Calculated properties

Within r2SCAN+U, tetragonal spinel trimanganese tetroxide (temperature: 300 K) is found to have a median heat-carrier MFP of 59 nm, a median heat-carrier speed of 3.3 km/s and a median heat-carrier lifetime of 14 ps.
Within r2SCAN+U, FeCuAg<sub>2</sub>O<sub>4</sub> [P2/m] is found to have a first-order pressure coefficient of the electronic gap of -4.8 meV/GPa, a calculated band gap volume deformation potential of 0.69 eV, a calculated change in the smallest direct energy gap per unit volumetric strain of 0.54 eV, a logarithmic derivative of the magnetic moment with respect to volume of 0.08 and a bulk modulus under hydrostatic loading of 143 GPa.
Within HSE06, InSb3N2As2 [P3m1] is found to have a calculated band-gap energy of 0.48 eV.
Within r²SCAN, NbPaO<sub>5</sub> [P222<sub>1</sub>] is found to have a V/N of 14.4 A^3/atom.
Within r2SCAN + SOC, FeMnWTi [F-43m] is found to have a magneto-crystalline anisotropy energy density K<sub>MCA</sub> of 2.11 MJ/m³ and a magnetocrystalline anisotropy (MCA) of 0.69 meV per magnetic atom.
YCsSe<sub>4</sub> [P4/nbm] (temperature: 600 K) was studied in r2SCAN+rVV10, where its frequency below which phonons contribute 50% of κ<sub>L</sub> equals 34 cm-1 and its frequency below which phonons contribute 90% of κ<sub>L</sub> equals 95 cm-1.
BiLa<sub>6</sub>As<sub>3</sub>Te<sub>2</sub> [C2/m] was studied in r2SCAN+rVV10, where its d<sub>NN</sub>(La–As) equals 3.06 angstrom, its d<sub>NN</sub>(La–Bi) equals 3.26 angstrom and its d<sub>NN</sub>(La–Te) equals 3.27 angstrom.
Holes in NaSrAs [P-62m] was studied in HSE06 + SOC, where its peak relaxation-time-normalized power factor at 300 K with S at least 100 μV K⁻¹ in absolute value equals 3.6 ×10¹⁰ W/(m K² s).